1. ordered BiSeI₀.₅Br₀.₅ in P3m1: r2SCAN+rVV10 shifted to the HSE06 gap ordinary index n_o at 589 nm (E ⊥ c) 3.63, refractive index for 589 nm light polarised parallel to the c-axis 3.25
2. CsInPo₂ in I4/mcm: r2SCAN shifted to the HSE06 gap + SOC ordinary index n_o at 589 nm (E ⊥ c) 2.82, refractive index for 589 nm light polarised parallel to the c-axis 3.65
3. TlCaTeI in R3m: r2SCAN shifted to the HSE06 gap + SOC ordinary index n_o at 589 nm (E ⊥ c) 2.73, refractive index for 589 nm light polarised parallel to the c-axis 2.77
4. ordered BaGe₂.₅Si₁.₅O₉ in P6̄: r2SCAN shifted to the HSE06 gap ordinary index n_o at 589 nm (E ⊥ c) 1.70, refractive index for 589 nm light polarised parallel to the c-axis 1.69
5. Ba₂In₅P₅ in Pnma: r2SCAN+rVV10 shifted to the HSE06 gap refractive index n_a at 589 nm 4.37, index of refraction along b at a wavelength of 589 nm 3.90, refractive index for 589 nm light polarised parallel to the c-axis 3.95
6. LaPuH₂I₄ in P6̄m2: r2SCAN+rVV10 shifted to the HSE06 gap ordinary index n_o at 589 nm (E ⊥ c) 2.25, refractive index for 589 nm light polarised parallel to the c-axis 2.17
7. YScSe₃ in C2: r2SCAN+rVV10 shifted to the HSE06 gap real part of the refractive index at 589 nm with the electric field 26° off the a axis 3.04, index of refraction along b at a wavelength of 589 nm 3.07, refractive index at 46° from [001] at a wavelength of 589 nm 3.16
8. BaSb₂Te₄ in Fdd2: r2SCAN+rVV10 shifted to the HSE06 gap refractive index n_a at 589 nm 5.09, index of refraction along b at a wavelength of 589 nm 4.32, refractive index for 589 nm light polarised parallel to the c-axis 4.58
9. KO₃ in I4/mcm: r2SCAN shifted to the HSE06 gap ordinary index n_o at 589 nm (E ⊥ c) 1.69, refractive index for 589 nm light polarised parallel to the c-axis 1.41
10. ZrVSi2O7 in C2: r2SCAN+U shifted to the HSE06 gap refractive index at 5° from [001] at a wavelength of 589 nm 1.80, refractive index at 589 nm nearly normal to the bc plane 1.88, index of refraction along b at a wavelength of 589 nm 1.89
11. InPO₄ in Pnma: r2SCAN shifted to the HSE06 gap refractive index n_a at 589 nm 1.70, index of refraction along b at a wavelength of 589 nm 1.73, refractive index for 589 nm light polarised parallel to the c-axis 1.71 [measured: InPO4 (orthorhombic, Cmcm): refractive index 1.623 (greatest principal value)]
12. C₈H₂₂I₄N₂Pb in P2₁/c: r2SCAN+rVV10 shifted to the HSE06 gap refractive index n at 589 nm for polarisation normal to (100) 1.99, index of refraction along b at a wavelength of 589 nm 2.05, refractive index for 589 nm light polarised parallel to the c-axis 2.07
13. RbK₂AgBr₄ in Cmcm: r2SCAN+rVV10 shifted to the HSE06 gap refractive index n_a at 589 nm 1.74, index of refraction along b at a wavelength of 589 nm 1.73, refractive index for 589 nm light polarised parallel to the c-axis 1.71
14. Nd₅O₄(TeO₃)₂Cl₃ in C2/m: r2SCAN shifted to the HSE06 gap refractive index at 22° from [001] at a wavelength of 589 nm 1.92, index of refraction along b at a wavelength of 589 nm 1.97, real part of the refractive index at 589 nm with the electric field 22° off the a axis 2.02
15. Cr₂S₃ in P1̄: r2SCAN shifted to the HSE06 gap refractive index at 24° from [001] at a wavelength of 589 nm 3.75, real part of the refractive index at 589 nm with the electric field 14° off the b axis 3.84, real part of the refractive index at 589 nm with the electric field 35° off the a axis 4.14
16. CsLaBeSe₃ in Cmcm: r2SCAN+rVV10 shifted to the HSE06 gap refractive index n_a at 589 nm 2.38, index of refraction along b at a wavelength of 589 nm 2.23, refractive index for 589 nm light polarised parallel to the c-axis 2.39
17. La₂SeS₂ in Immm: r2SCAN+rVV10 shifted to the HSE06 gap refractive index n_a at 589 nm 2.51, index of refraction along b at a wavelength of 589 nm 2.38, refractive index for 589 nm light polarised parallel to the c-axis 2.41
18. KIBr in I4/mmm: r2SCAN shifted to the HSE06 gap + SOC ordinary index n_o at 589 nm (E ⊥ c) 1.69, refractive index for 589 nm light polarised parallel to the c-axis 3.19
19. AgAuF₅ in P1̄: r2SCAN shifted to the HSE06 gap real part of the refractive index at 589 nm with the electric field 28° off the b axis 1.76, refractive index at 18° from [001] at a wavelength of 589 nm 2.00, refractive index n_a at 589 nm 4.03
20. C₁₂H₁₀Br₂N₂ in P2₁/c: r2SCAN+rVV10 shifted to the HSE06 gap index of refraction along b at a wavelength of 589 nm 1.77, refractive index for 589 nm light polarised parallel to the c-axis 1.96, refractive index n_a at 589 nm 2.12
21. KLaO₂ in R3̄m: r2SCAN shifted to the HSE06 gap ordinary index n_o at 589 nm (E ⊥ c) 1.90, refractive index for 589 nm light polarised parallel to the c-axis 1.80
22. NaLiOsCl₆ in P3̄1c: r2SCAN shifted to the HSE06 gap ordinary index n_o at 589 nm (E ⊥ c) 2.11, refractive index for 589 nm light polarised parallel to the c-axis 2.00
23. ZnInGaO₄ in R3m: r2SCAN shifted to the HSE06 gap ordinary index n_o at 589 nm (E ⊥ c) 1.97, refractive index for 589 nm light polarised parallel to the c-axis 1.96
24. PaOSeCl in R3m: r2SCAN+rVV10 shifted to the HSE06 gap ordinary index n_o at 589 nm (E ⊥ c) 3.24, refractive index for 589 nm light polarised parallel to the c-axis 2.76